When NiCm$_6$Si$_2$S$_{14}$ in P3 is calculated with r²SCAN, the average Bader volume per Ni atom is 11.0 Å³, the Bader basin volume averaged over Cm sites is 19.1 Å³, the average Bader volume per Si atom is 5.3 Å³ and the average Bader volume per S atom is 25.7 Å³.
When AlLiSi$_7$As$_2$ in P3m1 is calculated with r²SCAN, the calculated density is 2.75 g/cm³, the signed distance to the hull of all other phases (positive above) is 51 meV/atom and the crystal binding energy relative to isolated atoms is 4.15 eV per atom.
We ran PBEsol on HfSe in P63/mmc and found that its calculated density is 11.46 g/cm³, its average nearest-neighbor distance ⟨d$_{NN}$⟩ is 2.702 Å, its unit cell dimension a is 3.414 Å, its unit-cell edge length c is 7.396 Å and its average Hf-site bond length (6 nearest neighbors) is 2.702 Å.
We ran r2SCAN+rVV10 on P-3m1 Sc2C(0001) on C2/c Y2SiO5(20-1), fit 2 (remark: this method failed a lab check: work of separation) and found that its work of separation (WoS) is 1.38 J/m^2.